First-principles data

Calculations on manganese(II) selenide [P$\bar{3}$m1, No. 164] with DFT-HSE06 (remark: not the ground state) yield a total magnetic moment of 4.62 μB per formula unit.
Calculations on BiSc$_{3}$(BO$_{3}$)$_{4}$ [R32, No. 155] with DFT-r2SCAN yield a total spin moment of 0.00 μB per formula unit.
Calculations on half-Heusler ErAuSn [F$\bar{4}$3m, No. 216] with DFT-r2SCAN (remark: other calculations of this phase find no net moment) yield a magnetic moment of 2.92 μB/formula unit.
Calculations on Mo9Al2Si [P42/mmc] with DFT-r2SCAN yield a total magnetic moment of 0.00 μB/formula unit.
With DFT-r2SCAN, we obtain for MnPdCoNi5 [Amm2] (remark: another spin order may be lower) a magnetic moment per formula unit of 9.54 μB.
Calculations on BaSrMnSnO$_{6}$ [P3m1, No. 156] with DFT-PBE (remark: another spin order may be lower) yield a magnetic moment per formula unit of 3.0 μB.
Calculations on CdHgMn2Te4 [P3m1] with PBEsol+SOC (remark: not the ground state) yield a total magnetic moment per formula unit of 9.98 μ_B.
Calculations on LaHCl [R-3m] with rev-vdW-DF2 yield a total spin moment of 0.00 μB per formula unit.
With SCAN+rVV10, we obtain for Mo$_{3}$CrN$_{4}$ [R$\bar{3}$m, No. 166] (remark: doubtful; another spin order may be lower) a magnetic moment of 2.91 μB/formula unit.
Calculations on Rh3Ni5 [I-4m2] with rMS-RPBEl yield a total spin moment of 5.34 μB/formula unit.
With DFT-r2SCAN, we obtain for SrCa$_{4}$Co$_{2}$N$_{4}$ [P4/ncc, No. 130] a total magnetic moment of 0.00 μB/formula unit.
Calculations on SmRuGe [P4/nmm, No. 129] with N12 (remark: other calculations of this phase find no net moment) yield a magnetic moment per formula unit of 6.04 μB.